[DFT (r2SCAN)] La2YSi2 (P4/mbm, No. 127): Si–Si nearest-neighbor distance = 2.47 angstrom, shortest Y–Si bond length = 3.11 angstrom, shortest La–Si bond length = 3.23 angstrom
[r2SCAN+rVV10] C16H12CoN8 (P-1, No. 2): shortest N–H bond length = 1.02 angstrom, shortest C–H bond length = 1.08 angstrom, shortest C–N bond length = 1.17 angstrom, C–C nearest-neighbor distance = 1.38 angstrom, shortest Co–N bond length = 2.06 angstrom